[DFT (r2SCAN)] cubic barium zirconate (#221), (210) facet: surface energy σ = 1.4 J/m²
[DFT (r2SCAN)] GdPdSb (P63mc), (10-10) surface, ending in PdSb over 2 Gd: surface energy σ = 1.2 J/m²
[MACE-MPA-0 (machine-learned potential)] HfFePtAl (F-43m), (110) surface, 10.9 Å film: surface energy σ = 1.6 J/m²
[DFT (r2SCAN)] delafossite CuInO2 (R-3m), (01-15) surface, ending in half a plane of InO2 over Cu: surface energy σ = 1.2 J/m²
[HISS] Ti₂Pd₂Ag (#127), (100) facet, t_film = 7.4 Å (remark: doubtful: it includes the strain energy of another functional's geometry): surface energy σ = 2.0 J/m²
[r2SCAN+rVV10] phoenicochroite (basic lead chromate), (110) facet, NSP calculation: surface energy σ = 0.5 J/m²
[DFT (r2SCAN)] Y₂Sc₂Te₃Se₂S₂ (#2), (010) facet: surface energy σ = 0.4 J/m²
[DFT (r2SCAN)] Pt₅SnSi (#123), (100) facet, half a plane of Pt₂Sn termination above Pt₃Si: surface energy σ = 1.9 J/m²
[DFT (r2SCAN)] KAg₇Ta₄Nb₄O₂₄ (#107), (110) facet: surface energy σ = 1.2 J/m²
[vdW-DF2] CoNiCuAl2 (P3m1), (11-20) surface, 7.8 Å film: surface energy σ = 1.3 J/m²
[DFT (r2SCAN)] SrV₂O₅ (#59), (101) facet: surface energy σ = 0.8 J/m²
[DFT (r2SCAN)] niobium(III) oxide (#167), (112̄0) facet: surface energy σ = 0.7 J/m²
[hybrid DFT (HSE06)] Mn₃Fe₂Co (#35), (010) facet, t_film = 3.9 Å (remark: doubtful: it includes the strain energy of another functional's geometry): surface energy σ = 1.9 J/m²
[DFT (r2SCAN)] CaNi₂Rh₃ (#191), (213̄2) facet, NSP calculation: surface energy σ = 2.0 J/m²
[hybrid DFT (HSE06)] SrHN (#63), (001) facet, t_film = 16.3 Å: surface energy σ = 0.3 J/m²
[DFT (r2SCAN)] HfMnFe₄ (#216), (210) facet: surface energy σ = 2.4 J/m²